| compound | space group | system | theory | result |
|---|---|---|---|---|
| Ag3Tl7 | P63mc, No. 186 | - | a learned potential, quasi-harmonic to first order, on a structure that the potential relaxed and DFT didn't | mean linear thermal expansion at 300 K by a learned potential 23.7 10⁻⁶/K; mean Grüneisen parameter at 300 K by a learned potential 2.01; thermal pressure coefficient at 300 K by a learned potential 3.37 MPa/K; thermal expansion along a at 300 K by a learned potential 30.8 10⁻⁶/K; thermal expansion along b at 300 K by a learned potential 30.8 10⁻⁶/K; thermal expansion along c at 300 K by a learned potential 9.5 10⁻⁶/K |
| NbSbS2 | R-3m, No. 166 | - | DFT (LDA) | density 5.80 g/cm³; states at Fermi level 0.47 per eV per atom |
| C15 SrIr2 | - | biaxially strained by -1.5% in the (001) plane | DFT-PBEsol | density of states within about 0.2 eV of the Fermi level 1.004 states/eV per atom; Drude plasma energy (mean over directions) 3.414 eV; Drude plasma energy (in the basal plane) 3.538 eV; Drude plasma energy (along c) 3.152 eV; resistivity times mean free path, ρλ (mean over directions) 14.08 10⁻¹⁶ Ω m²; resistivity times mean free path, ρλ (in the basal plane) 12.74 10⁻¹⁶ Ω m² |
| half-Heusler ZrPdSn | - | - | DFT-PBEsol | lowest optical phonon at the zone centre (negative if imaginary) 176.3 cm⁻¹; mean lattice thermal conductivity at 300 K 15.41 W/(m K); mean lattice thermal conductivity at 300 K with a single isotope of each element 16.48 W/(m K) |
| MgZnO2 | P-4m2, No. 115 | H(i)^0, simulation box of 32 atoms | DFT (LDA) | largest shift of a host atom 0.282 Å |
| MgHfB4 | Immm, No. 71 | - | DFT-r2SCAN | volume 9.8 Å³/atom |
| 2H-SnS2 | - | external pressure of 4.5 GPa | DFT (LDA) | lowest optical phonon at the zone centre (negative if imaginary) 217.8 cm⁻¹ |
| GaAs:Be (N_Be = 10^17.6 cm⁻³, T_growth = 600 °C, anion share = 0.5) | - | - | r²SCAN | log10 of the holes per cm³ 17.55; supersaturation -1.02 eV |